Within r²SCAN, SrTiO3 (P21/m) (at 600 K) is found to have a lattice thermal conductivity within one 100 nm grain (a) of 1.9 W/(m K), a lattice thermal conductivity within one 100 nm grain (b) of 3.3 W/(m K) and a lattice thermal conductivity within one 100 nm grain (c) of 1.5 W/(m K).
BaCaZnO3 (Cmcm) was studied in HSE, where its calculated least direct gap equals 4.36 eV and its calculated band gap with spin-orbit coupling equals 4.36 eV.
Within N12-SX, KNa2Au3Sb2 (R-3m) (remark: doubtful: the gap is so narrow that the bands may be inverted) is found to have an electron effective mass of 0.13 electron masses.
Within GGA-PBEsol, SrZnIn2Sn (I4mm) is found to have a volume of 26 Å³ per atom.
Within r²SCAN, the Tl2MgNiAl10F36 (11-20) surface (P3m1) is found to have a surface energy of 0.8 J/m².
MgCrCl6 (R-3) was studied in GGA-PBEsol, where its lattice constant a equals 5.975 Å, its lattice constant c equals 16.09 Å, its density equals 2.894 g/cm³ and its mean distance to the nearest neighbour equals 2.306 Å.
The neutral calcium vacancy (V_Ca) in Ca2Ir4NiP3 (P-4m2) (30-atom cell, from the pure elements) was studied in GGA-PBEsol, where its formation energy equals 3.6 eV.
Within r²SCAN+rVV10, Rb2SrCaCl6 (P21/c) is found to have an electron effective mass of 0.43 electron masses.
B6O (R-3m) was studied in r²SCAN+rVV10, where its magnetic moment equals 0.0 μB per atom.
Within r²SCAN, Mo2Co21B6 (Fm-3m) is found to have a formation energy of -0.1 eV per atom.
Within r²SCAN, SrAg2TiS4 (I-42m) is found to have a formation energy of -1.2 eV per atom.
a MnGa(101) (P4/mmm)/FeF2(101) (P42/mnm) junction was studied in r²SCAN+rVV10 (remark: this method failed a lab check: work of separation), where its work of separation equals 1.06 J/m².
WTe2 (R3m) was studied in r²SCAN+rVV10 shifted to the HSE06 gap, where its refractive index at long wavelengths equals 3.75, its electronic permittivity equals 14.1, its refractive index at 589 nm equals 4.41, its birefringence at long wavelengths equals 0.773, its birefringence at 589 nm equals 1.025 and its onset of direct absorption at 1 per μm equals 1.46 eV.
FeCo6Pt7 (C2/m) was studied in EAM (force field), where its volume equals 13 Å³ per atom.
Within r²SCAN, YMg2Ir (Cmcm) is found to have a states at Fermi level with spin-orbit coupling of 0.56 per eV per atom and a cohesive energy with spin-orbit coupling of 3.97 eV/atom.
Within r²SCAN, V6CrSi (Amm2) is found to have a wavelength (dip in reflectance) of 420 nm and a reflectance (dip in reflectance) of 53 %.